Computed values

compound & space group & functional & remark & result \\
\hline
Mn3 Ni20 P6 & Fm-3m, cubic & DFT (PBE) & - & total magnetic moment per formula unit 14.15 μB \\
Ag1 Cr1 F6 Pd1 & R3, rhombohedral & DFT (PBE) & - & total magnetic moment 1.00 μB per formula unit \\
Al2 Ba1 Se4 & I422, tetragonal & r2SCAN+rVV10 & - & net magnetic moment 0.00 μB per formula unit \\
As1 Ga1 Se1 Si1 & R3m, rhombohedral & vdW-DF3-opt2 & - & magnetic moment 0.00 μB per formula unit \\
Y3Ni2B2N3 & I4/mmm & r2SCAN meta-GGA & - & total magnetic moment 0.00 μB/formula unit \\
Mg1 Si5 Sn18 Zr30 & R-3m, rhombohedral & r2SCAN meta-GGA & - & net magnetic moment 0.00 μB/formula unit \\
Cd9 Hg9 S16 Te4 Zn2 & P2, monoclinic & r2SCAN+rVV10 & - & magnetic moment 0.00 μB per formula unit \\
Al2 Ge1 Mn1 & Cmcm, orthorhombic & r2SCAN meta-GGA & other calculations of this phase find no net moment & net moment per formula unit 0.80 μB \\
O3 Sm1 V1 & Pm-3m, cubic & DFT (PBEsol) & another spin order may be lower & net magnetic moment 5.65 μB/formula unit \\
auricupride (Cu$_3$Au) & - & r2SCAN meta-GGA & - & total spin moment per formula unit 0.00 μB \\
Na3BiZn2O6 & C2/m & r2SCAN meta-GGA & - & total magnetic moment 0.00 μB per formula unit \\
CaCeO3 & Pnma & r2SCAN meta-GGA & - & total magnetic moment 0.00 μB per formula unit \\